Computed values

| Compound | Space group | System | Theory | Remark | Result |
|---|---|---|---|---|---|
| rock-salt magnesium sulfide | - | Li dopant on a Mg site, in the growth that favours it most | r2SCAN with HSE06 band edges | further charges may be stable | formation energy with Fermi level at valence band top (charge 0) 0.97 eV; formation energy with Fermi level at valence band top (charge -1) 1.50 eV |
| Ca3AsCl3 | #221 | interstitial Cl, in the growth that favours it most | r2SCAN+rVV10 with HSE06 band edges | further charges may be stable | formation energy with Fermi level at valence band top (charge 0) 1.88 eV; formation energy with Fermi level at valence band top (charge -1) 2.28 eV |
| Bi3TeO9B | #173 | Te-site vacancy, in the growth that favours it most | r2SCAN with HSE06 band edges | - | formation energy with Fermi level at valence band top (charge -4) 12.98 eV; formation energy with Fermi level at valence band top (charge -6) 16.83 eV |
| Cu2B2SeS3 | #5 | N dopant on a S site, site 2b at 0 0.72 0.5, in the growth that favours it most | r2SCAN with HSE06 band edges | - | formation energy with Fermi level at valence band top (charge 0) 3.26 eV; formation energy with Fermi level at valence band top (charge -1) 3.35 eV |
| Li8N2Te | I41md | interstitial H, in the growth that favours it most | r2SCAN with HSE06 band edges | further charges may be stable | formation energy with Fermi level at valence band top (charge +1) -1.14 eV; formation energy with Fermi level at valence band top (charge -1) 3.59 eV |
| NbSe2Cl2 | P-1 | interstitial H, in the growth that favours it most | r2SCAN+rVV10 with HSE06 band edges | - | formation energy with Fermi level at valence band top (charge +1) 1.35 eV; formation energy with Fermi level at valence band top (charge 0) 1.57 eV; formation energy with Fermi level at valence band top (charge -1) 2.40 eV |
| InAsS4 | #82 | S-site vacancy, in the growth that favours it most | r2SCAN+rVV10 with HSE06 band edges | - | formation energy with Fermi level at valence band top (charge +2) -0.25 eV; formation energy with Fermi level at valence band top (charge +1) 0.39 eV; formation energy with Fermi level at valence band top (charge 0) 1.03 eV; formation energy with Fermi level at valence band top (charge -1) 3.16 eV; formation energy with Fermi level at valence band top (charge -2) 5.68 eV |
| hexagonal delafossite copper scandium oxide | - | interstitial Cu, in the growth that favours it most | r2SCAN with HSE06 band edges | further charges may be stable | formation energy with Fermi level at valence band top (charge +1) 0.46 eV; formation energy with Fermi level at valence band top (charge -1) 5.70 eV |
| magnesium copper arsenide MgCuAs | #129 | Zn dopant on a Cu site, in the growth that favours it most | r2SCAN with HSE06 band edges | further charges may be stable | formation energy with Fermi level at valence band top (charge +1) 0.95 eV; formation energy with Fermi level at valence band top (charge 0) 1.17 eV |
| PdGeS3 | #12 | F dopant on a S site, site 4i at 0.13 0 0.97, in the growth that favours it most | r2SCAN+rVV10 with HSE06 band edges | - | formation energy with Fermi level at valence band top (charge +1) 0.17 eV; formation energy with Fermi level at valence band top (charge 0) 1.58 eV; formation energy with Fermi level at valence band top (charge -1) 3.11 eV |
| CdCu2SiTe2S2 | #42 | Mg dopant on a Cu site, in the growth that favours it most | r2SCAN with HSE06 band edges | - | formation energy with Fermi level at valence band top (charge +1) 0.48 eV; formation energy with Fermi level at valence band top (charge 0) 1.63 eV; formation energy with Fermi level at valence band top (charge -1) 3.06 eV |
| scandium aluminate perovskite | - | Si dopant on an Al site, in the growth that favours it most | r2SCAN with HSE06 band edges | further charges may be stable | formation energy with Fermi level at valence band top (charge +1) -3.18 eV; formation energy with Fermi level at valence band top (charge 0) 2.56 eV; formation energy with Fermi level at valence band top (charge -1) 9.93 eV |
| ordered SiSe1.5S0.5 | #8 | antisite Se on the S sublattice, in the growth that favours it most | r2SCAN+rVV10 with HSE06 band edges | - | formation energy with Fermi level at valence band top (charge 0) -0.02 eV |
| RhSF | #156 | Cl dopant on a F site, in the growth that favours it most | r2SCAN+rVV10 with HSE06 band edges | - | formation energy with Fermi level at valence band top (charge 0) 0.39 eV |
| chalcostibite copper antimony disulfide | - | Te dopant on a Sb site, in the growth that favours it most | r2SCAN+rVV10 with HSE06 band edges | further charges may be stable | formation energy with Fermi level at valence band top (charge +1) 0.84 eV; formation energy with Fermi level at valence band top (charge 0) 1.79 eV; formation energy with Fermi level at valence band top (charge -1) 2.69 eV |
| SrMgSi | Pnma | Mg vacancy, in the growth that favours it most | r2SCAN with HSE06 band edges | - | formation energy with Fermi level at valence band top (charge +2) 2.14 eV; formation energy with Fermi level at valence band top (charge 0) 1.61 eV; formation energy with Fermi level at valence band top (charge -1) 1.62 eV; formation energy with Fermi level at valence band top (charge -2) 1.65 eV |
| gold niobium telluride Au3NbTe4 | #215 | Ti dopant on a Nb site, in the growth that favours it most | r2SCAN+rVV10 with HSE06 band edges | - | formation energy with Fermi level at valence band top (charge 0) 0.72 eV; formation energy with Fermi level at valence band top (charge -1) 0.77 eV |
| ordered Ge0.25Si0.75 | #115 | In dopant on a Ge site, in the growth that favours it most | r2SCAN with HSE06 band edges | - | formation energy with Fermi level at valence band top (charge 0) 1.69 eV; formation energy with Fermi level at valence band top (charge -1) 1.72 eV |
| thortveitite-type scandium disilicate | - | N dopant on an O site, site 4i at 0.39 0 0.72, in the growth that favours it most | r2SCAN with HSE06 band edges | further charges may be stable | formation energy with Fermi level at valence band top (charge +3) -1.83 eV; formation energy with Fermi level at valence band top (charge +2) -0.59 eV; formation energy with Fermi level at valence band top (charge +1) 0.75 eV; formation energy with Fermi level at valence band top (charge 0) 2.29 eV; formation energy with Fermi level at valence band top (charge -1) 5.25 eV |
| ordered In0.875Al0.125As | #216 | Mg dopant on an Al site, in the growth that favours it most | r2SCAN+rVV10 with HSE06 band edges | - | formation energy with Fermi level at valence band top (charge 0) 0.59 eV; formation energy with Fermi level at valence band top (charge -1) 0.62 eV |
| strontium gallium nitride Sr3GaN3 | #176 | Li dopant on a Sr site, in the growth that favours it most | r2SCAN with HSE06 band edges | - | formation energy with Fermi level at valence band top (charge +1) 3.26 eV; formation energy with Fermi level at valence band top (charge 0) 2.55 eV; formation energy with Fermi level at valence band top (charge -1) 3.15 eV |
| Sm(SeO3)Cl | Pnma | interstitial H, in equilibrium with the phases into which the crystal would decompose | r2SCAN with HSE06 band edges | - | formation energy with Fermi level at valence band top (charge +1) -1.60 eV; formation energy with Fermi level at valence band top (charge 0) 1.91 eV; formation energy with Fermi level at valence band top (charge -1) 5.72 eV |
| BaAgAs | P63/mmc | Ge on As's site, in the growth that favours it most | r2SCAN+rVV10 with HSE06 band edges | - | formation energy with Fermi level at valence band top (charge 0) 0.41 eV; formation energy with Fermi level at valence band top (charge -1) 0.41 eV |
| barium calcium palladium oxide Ba2CaPd3O6 | #69 | O-site vacancy, site 32p at 0.19 0.12 0.4, in the growth that favours it most | r2SCAN with HSE06 band edges | further charges may be stable | formation energy with Fermi level at valence band top (charge +2) 1.84 eV; formation energy with Fermi level at valence band top (charge +1) 1.66 eV; formation energy with Fermi level at valence band top (charge -1) 3.75 eV; formation energy with Fermi level at valence band top (charge -2) 6.44 eV |